Calculated properties

Task: estimate the r2SCAN+rVV10 result for hexagonal YCu$_5$ (10$\bar{1}$0) grown on orthorhombic VB (010).
Answer: interface separation energy 4.05 J/m^2, minimum interfacial distance 2.12 angstrom and ΔΦ (film relative to the substrate) 0.39 eV

Task: estimate the r2SCAN+rVV10 result for Pm-3m TbHg(100) on Fm-3m VN(100).
Answer: interface separation energy 2.64 J/m^2, minimum interfacial distance 2.28 angstrom and ΔΦ (film relative to the substrate) -0.26 eV

Q: What does r2SCAN+rVV10 give for trigonal BaZnO$_2$ (01$\bar{1}$2) grown on cubic InAs (100)?
A: The interface separation energy is 1.19 J/m^2, the minimum interfacial distance is 2.09 angstrom and the interface dipole barrier is -0.88 eV.

Q: What does r2SCAN+rVV10 give for cubic Ag$_3$PO$_4$ (100) grown on cubic PbSe (100), fit 2?
A: The interface separation energy is 0.875 J/m^2, the minimum interfacial distance is 2.32 angstrom and the interface dipole barrier is 1.07 eV.

Q: What does r2SCAN+rVV10 give for Fd-3m LaRu2(110) on Fm-3m Co2FeAl(110)?
A: The interface separation energy is 3.92 J/m^2, the minimum interfacial distance is 2.46 angstrom and the ΔΦ (film relative to the substrate) is -1.26 eV.

Task: estimate the r2SCAN+rVV10 result for Fd-3m YPt2(110) on Fm-3m Ar(110) (remark: this method failed a lab check: work of separation).
Answer: interface separation energy 0.15 J/m^2

Q: What does r2SCAN+rVV10 give for cubic YZn (100) grown on cubic LiH (100) (remark: this method failed a lab check: work of separation)?
A: The interface separation energy is 0.69 J/m^2.

Q: What does r2SCAN+rVV10 give for tetragonal ZnSiAs$_2$ (110) grown on cubic LiZnP (110), fit 2?
A: The interface separation energy is 1.55 J/m^2, the minimum interfacial distance is 2.30 angstrom and the interface dipole barrier is 1.05 eV.

Q: What does r2SCAN+rVV10 give for hexagonal CdS (10$\bar{1}$0) grown on cubic BaSnO$_3$ (100)?
A: The interface separation energy is 0.891 J/m^2, the minimum interfacial distance is 2.23 angstrom and the interface dipole barrier is 1.47 eV.

Q: What does r2SCAN+rVV10 give for rhombohedral PdCoO$_2$ (01$\bar{1}$2) grown on orthorhombic PtSi (100)?
A: The interface separation energy is 2.17 J/m^2, the minimum interfacial distance is 1.69 angstrom and the ΔΦ (film relative to the substrate) is 0.02 eV.

Task: estimate the r2SCAN+rVV10 result for TiSi$_2$ (010) [Cmcm] grown on tetragonal AlGaAs$_2$ (001) [zincblende (100)] (remark: this method failed a lab check: work of separation).
Answer: interface separation energy 1.85 J/m^2

Q: What does r2SCAN+rVV10 give for tetragonal TaTe$_4$ (100) grown on cubic MgO (100) (remark: this method failed a lab check: work of separation)?
A: The interface separation energy is 0.310 J/m^2.

Task: estimate the r2SCAN+rVV10 result for R-3m KPrS2(10-14) on R-3m KYS2(10-14).
Answer: interface separation energy 1.07 J/m^2, minimum interfacial distance 2.79 angstrom and interface dipole barrier -0.174 eV

Q: What does r2SCAN+rVV10 give for In(101) on Al-ended Ti2AlN(0001) (211 MAX structure)?
A: The work of interfacial separation per unit area is 1.45 J/m^2, the adhesion work (no more than twice the surface energy of the metal) is 1.03 J/m^2, the wetting angle is 0 ° and the vertical distance across the interface is 2.50 angstrom.

Task: estimate the r2SCAN+rVV10 result for Fm-3m LiBr(110) on P42/mnm MgH2(100), fit 3.
Answer: interface separation energy 0.365 J/m^2, minimum interfacial distance 1.84 angstrom and interface dipole barrier -0.331 eV

Q: What does r2SCAN+rVV10 give for a film of Nb (110) on N-ended Ta$_2$N (0001)?
A: The work of interfacial separation per unit area is 4.92 J/m^2, the adhesion work (no more than twice the surface energy of the metal) is 4.92 J/m^2, the wetting angle is 10.5 ° and the vertical distance across the interface is 1.34 angstrom.

Q: What does r2SCAN+rVV10 give for orthorhombic TiSi (110) grown on hexagonal WC (10$\bar{1}$0)?
A: The interface separation energy is 3.57 J/m^2, the minimum interfacial distance is 1.85 angstrom and the ΔΦ (film relative to the substrate) is -1.36 eV.

Q: What does r2SCAN+rVV10 give for TaN (10$\bar{1}$0) [P$\bar{6}$m2] grown on orthorhombic BaSiO$_3$ (001) (remark: this method failed a lab check: work of separation)?
A: The interface separation energy is 0.93 J/m^2.

Task: estimate the r2SCAN+rVV10 result for tetragonal In (101) grown on orthorhombic Si$_2$N$_2$O (010) (remark: this method failed a lab check: work of separation).
Answer: interface separation energy 1.19 J/m^2

Task: estimate the r2SCAN+rVV10 result for hexagonal Zr$_5$Si$_3$ (10$\bar{1}$0) grown on cubic Co$_2$FeAl (110).
Answer: interface separation energy 3.98 J/m^2, minimum interfacial distance 2.39 angstrom and ΔΦ (film relative to the substrate) -0.426 eV

Task: estimate the r2SCAN+rVV10 result for a film of Cu (001) on YF$_3$ (001) (remark: this method failed a lab check: a work of adhesion's change between two substrates).
Answer: work of interfacial separation per unit area 0.66 J/m^2, adhesion work (no more than twice the surface energy of the metal) 0.66 J/m^2 and wetting angle 132 °

Task: estimate the r2SCAN+rVV10 result for hexagonal Zr$_5$Si$_3$ (0001) grown on hexagonal MnTe (0001) (remark: this method failed a lab check: work of separation).
Answer: interface separation energy 1.95 J/m^2

Task: estimate the r2SCAN+rVV10 result for monoclinic Ca$_3$V$_2$O$_8$ (100) grown on tetragonal K$_2$HgO$_2$ (110).
Answer: interface separation energy 0.82 J/m^2, minimum interfacial distance 2.26 angstrom and interface dipole barrier 0.97 eV

Q: What does r2SCAN+rVV10 give for cubic LiCl (100) grown on hexagonal GaN (10$\bar{1}$0)?
A: The interface separation energy is 0.756 J/m^2, the minimum interfacial distance is 1.93 angstrom and the interface dipole barrier is -0.915 eV.

Task: estimate the r2SCAN+rVV10 result for C2/c Bi2Ti4O11(100) on P4/nmm CaHBr(001).
Answer: interface separation energy 0.131 J/m^2, minimum interfacial distance 3.43 angstrom and interface dipole barrier 0.234 eV

Q: What does r2SCAN+rVV10 give for cubic TaN (100) grown on hexagonal BeO (10$\bar{1}$0) (remark: this method failed a lab check: work of separation)?
A: The interface separation energy is 0.993 J/m^2.

Task: estimate the r2SCAN+rVV10 result for hexagonal ZnO (10$\bar{1}$0) grown on triclinic HfZrO$_4$ (101) [baddeleyite (-101)].
Answer: interface separation energy 1.82 J/m^2, minimum interfacial distance 2.00 angstrom and interface dipole barrier -0.42 eV

Task: estimate the r2SCAN+rVV10 result for cubic Au (111) grown on orthorhombic MgGeN$_2$ (100) (remark: this method failed a lab check: work of separation).
Answer: interface separation energy 1.57 J/m^2

Task: estimate the r2SCAN+rVV10 result for cubic ZnS (100) grown on tetragonal SnO (001).
Answer: interface separation energy 0.56 J/m^2, minimum interfacial distance 2.87 angstrom and interface dipole barrier 1.03 eV

Q: What does r2SCAN+rVV10 give for orthorhombic V$_2$B$_3$ (111) grown on orthorhombic YSi (010)?
A: The interface separation energy is 2.43 J/m^2, the minimum interfacial distance is 2.34 angstrom and the ΔΦ (film relative to the substrate) is 2.38 eV.

Task: estimate the r2SCAN+rVV10 result for Cr(110) on Mo-ended Mo3Si(001) (A15 structure).
Answer: work of interfacial separation per unit area 4.03 J/m^2, adhesion work (no more than twice the surface energy of the metal) 4.03 J/m^2, wetting angle 73 ° and vertical distance across the interface 1.73 angstrom

Task: estimate the r2SCAN+rVV10 result for cubic Mg$_2$Ge (110) grown on rhombohedral RbLaO$_2$ (10$\bar{1}$4).
Answer: interface separation energy 0.839 J/m^2, minimum interfacial distance 1.95 angstrom and interface dipole barrier 2.74 eV